Cd4Cl3FAt4 (I-42m, no. 121) by HSE06+D3 -> conventional cell volume 710.3 Å³, number of atoms in the cell 24, volume per atom 29.59 Å³
Y3N2 (C2/m, no. 12) by r²SCAN -> unit cell volume 184.2 Å³, number of atoms in the cell 10, volume per atom 18.42 Å³
Pb2MgI6 (P-31m, no. 162) by rev-vdW-DF2 -> conventional cell volume 378.4 Å³, number of formula units Z 1
LuYRu2Si2 (P4mm, no. 99) by PET-OMat-S (machine-learned potential) -> unit-cell volume 113.8 Å³, number of atoms in the cell 6, volume per atom 18.96 Å³
BaFeO3 (P63/mmc, no. 194) by PBEsol -> unit cell volume (10 atoms) 130.9 Å³, volume per atom 13.09 Å³
NbRuN2 (Pmc21, no. 26) by SevenNet-0 (machine-learned potential) -> unit-cell volume (Z = 2) 98.83 Å³
chalcopyrite AgGaSe2 (I-42d) by MACE-MPA-0 (machine-learned potential) -> volume of the unit cell (16 atoms) 413.5 Å³, volume per atom 25.85 Å³
Mg2AgIn2 (Amm2, no. 38) by r²SCAN -> cell volume V (10 atoms) 217.2 Å³, volume per atom 21.72 Å³
WRe3 (Pmma) by PET-OMAD-S (machine-learned potential) -> cell volume (8 atoms) 119.8 Å³
Ca2MgCrN4 (Pmn21, no. 31) by r²SCAN -> volume of the conventional unit cell 229.9 Å³, number of atoms in the cell 16, volume per atom 14.37 Å³
AgCN (R3m) by rVV10 -> volume of the conventional unit cell (hexagonal axes) 159.9 Å³, number of formula units Z 3
GeSi2O6 (C222, no. 21) by PBEsol -> unit-cell volume 262.9 Å³, number of atoms in the cell 18
W3Te4S2 (P3m1) by r2SCAN+rVV10 -> unit-cell volume 211.9 Å³, number of atoms in the cell 9
HfPt6Si4 (P-6m2, no. 187) by HSE06 -> volume of the unit cell 166.4 Å³, number of formula units Z 1
wurtsalt ZnZrN2 (P3m1, no. 156) by HSE06 -> unit cell volume (Z = 1) 49.00 Å³
Ni3Sn4 (C2/m, no. 12) by MACE-MPA-0 (machine-learned potential) -> conventional cell volume (Z = 2) 256.3 Å³